Computed values

YAuSb2 (space group P4/nmm) was studied in r2SCAN, where its unscreened plasma energy of free electrons equals 4.80 eV, its least unscreened plasma energy over polarisations equals 2.68 eV, its lowest plasmon equals 14.24 eV, its sunlight absorbed by an opaque piece equals 41 %, its daylight through a 10 nm film equals 18 % and its width of hyperbolic range equals 0.05 eV. Within r2SCAN, cubic IrCaP (space group P213) is found to have a unscreened plasma energy of free electrons of 2.67 eV, a lowest plasmon of 16.16 eV, a sunlight absorbed by an opaque piece of 49 %, a daylight through a 10 nm film of 22 % and a mean interband ε2 from 800 to 2500 nm of 24. Within r2SCAN, Ca2LaZn (space group I4/mmm) is found to have a unscreened plasma energy of free electrons of 2.24 eV, a lowest plasmon of 10.37 eV, a plasmonic quality −ε1/ε2 at 633 nm of 0.80, a sunlight absorbed by an opaque piece of 37 %, a daylight through a 10 nm film of 43 % and a width of hyperbolic range of 0.00 eV. Within r2SCAN, orthorhombic ZnAuSc (space group Immm) is found to have a unscreened plasma energy of free electrons of 4.70 eV, a least unscreened plasma energy over polarisations of 4.15 eV, a lowest plasmon of 12.15 eV, a plasmonic quality −ε1/ε2 at 633 nm of 0.33, a sunlight absorbed by an opaque piece of 40 % and a daylight through a 10 nm film of 33 %. YMgPd5Si2 (space group P4/mmm) was studied in r2SCAN, where its unscreened plasma energy of free electrons equals 3.91 eV, its least unscreened plasma energy over polarisations equals 2.98 eV, its lowest plasmon equals 13.30 eV, its plasmonic quality −ε1/ε2 at 633 nm equals 0.17, its sunlight absorbed by an opaque piece equals 41 % and its daylight through a 10 nm film equals 19 %. tetragonal Sn4RuNi3La2 (space group P-4m2) was studied in r2SCAN, where its unscreened plasma energy of free electrons equals 3.46 eV, its least unscreened plasma energy over polarisations equals 2.27 eV, its lowest plasmon equals 13.89 eV, its plasmonic quality −ε1/ε2 at 633 nm equals 0.17, its sunlight absorbed by an opaque piece equals 45 % and its daylight through a 10 nm film equals 34 %. Within r2SCAN, tetragonal Pd4CaSi4 (space group P42/nmc) is found to have a unscreened plasma energy of free electrons of 3.85 eV, a least unscreened plasma energy over polarisations of 3.67 eV, a lowest plasmon of 17.35 eV, a sunlight absorbed by an opaque piece of 44 %, a daylight through a 10 nm film of 23 % and a width of hyperbolic range of 0.00 eV. Within r2SCAN, orthorhombic WNb14Ge (space group Cmmm) is found to have a unscreened plasma energy of free electrons of 4.97 eV, a least unscreened plasma energy over polarisations of 4.06 eV, a lowest plasmon of 21.39 eV, a plasmonic quality −ε1/ε2 at 633 nm of 0.24, a sunlight absorbed by an opaque piece of 33 % and a daylight through a 10 nm film of 19 %. monoclinic Ga2RuLu (space group P21/m) was studied in r2SCAN, where its unscreened plasma energy of free electrons equals 3.56 eV, its least unscreened plasma energy over polarisations equals 3.20 eV, its lowest plasmon equals 16.65 eV, its sunlight absorbed by an opaque piece equals 46 %, its daylight through a 10 nm film equals 25 % and its width of hyperbolic range equals 0.00 eV. Within r2SCAN, CaCu2As2 (space group I4/mmm) is found to have a unscreened plasma energy of free electrons of 4.00 eV, a least unscreened plasma energy over polarisations of 3.92 eV, a lowest plasmon of 15.29 eV, a plasmonic quality −ε1/ε2 at 633 nm of 0.18 and a sunlight absorbed by an opaque piece of 52 %. Within r2SCAN, YZrAs2 (space group R-3m) is found to have a unscreened plasma energy of free electrons of 4.65 eV, a least unscreened plasma energy over polarisations of 4.43 eV, a lowest plasmon of 17.30 eV, a sunlight absorbed by an opaque piece of 56 %, a daylight through a 10 nm film of 41 % and a width of hyperbolic range of 0.00 eV. monoclinic OsMo2Ti8 (space group C2/m) was studied in r2SCAN, where its unscreened plasma energy of free electrons equals 2.94 eV, its least unscreened plasma energy over polarisations equals 2.87 eV, its lowest plasmon equals 18.83 eV, its sunlight absorbed by an opaque piece equals 40 %, its daylight through a 10 nm film equals 20 % and its width of hyperbolic range equals 0.00 eV. tetragonal AgPtSr4 (space group P4/mmm) was studied in r2SCAN, where its unscreened plasma energy of free electrons equals 3.10 eV, its least unscreened plasma energy over polarisations equals 3.03 eV, its lowest plasmon equals 2.98 eV, its width of clear window above plasmon equals 0.00 eV, its plasmonic quality −ε1/ε2 at 633 nm equals 1.2 and its sunlight absorbed by an opaque piece equals 38 %. Within r2SCAN, hexagonal Pt3Mg2Sc3 (space group P63/mcm) is found to have a unscreened plasma energy of free electrons of 3.16 eV, a least unscreened plasma energy over polarisations of 2.96 eV, a lowest plasmon of 11.35 eV, a plasmonic quality −ε1/ε2 at 633 nm of 0.47, a sunlight absorbed by an opaque piece of 39 % and a daylight through a 10 nm film of 34 %. Within r2SCAN, cubic InAuCuMg (space group F-43m) is found to have a unscreened plasma energy of free electrons of 7.92 eV, a lowest plasmon of 11.77 eV, a plasmonic quality −ε1/ε2 at 633 nm of 0.42, a sunlight absorbed by an opaque piece of 25 %, a daylight through a 10 nm film of 13 % and a mean interband ε2 from 800 to 2500 nm of 19. Within r2SCAN, tetragonal Ru3FeSi2 (space group P4/mmm) is found to have a unscreened plasma energy of free electrons of 5.02 eV, a least unscreened plasma energy over polarisations of 2.00 eV, a sunlight absorbed by an opaque piece of 45 %, a daylight through a 10 nm film of 21 %, a width of hyperbolic range of 0.40 eV and a mean interband ε2 from 800 to 2500 nm of 16.